Simulation summary

| Crystal | Space group | Method | Remark | Result |
|---|---|---|---|---|
| CaS3 | No. 25 | PBE | doubtful: the k-mesh, or the interpolation on it, may be too coarse | volume of the unit cell (4 atoms) 88.81 Å³ |
| Cs2IF | No. 123 | PET-OMAD-S (machine-learned potential) | - | unit-cell volume 181.9 Å³; number of formula units Z 1 |
| NbYKRbO5 | No. 129 | r²SCAN | - | unit-cell volume 292.9 Å³; number of atoms in the cell 18 |
| Mg3Zn3Se5Te | P3m1 | PBEsol | - | conventional cell volume 302.7 Å³; number of formula units Z 1 |
| K4Na2PBi | No. 187 | HSE06 | - | volume of the unit cell 281.0 Å³; number of formula units Z 1 |
| OsEr | No. 221 | r²SCAN | - | volume of the unit cell (2 atoms) 37.80 Å³ |
| NbO2F | No. 204 | r²SCAN | - | unit-cell volume 942.2 Å³; number of atoms in the cell 48; volume per atom 19.63 Å³ |
| TiWMn | I4mm | mBEEF | - | volume of the unit cell 83.03 Å³; number of atoms in the cell 6; volume per atom 13.84 Å³ |
| Sn2Mg2GeO8 | No. 12 | r²SCAN | - | unit cell volume 303.6 Å³; number of atoms in the cell 26 |
| Zn3Hg2Te5 | No. 160 | Stillinger-Weber (force field) | - | unit cell volume (hexagonal axes, 30 atoms) 911.2 Å³ |
| InPt | No. 191 | r²SCAN | - | volume of the unit cell 123.1 Å³; number of atoms in the cell 6 |
| Ti5Ge3 | P63/mcm | r²SCAN | - | unit cell volume 256.3 Å³; number of atoms in the cell 16 |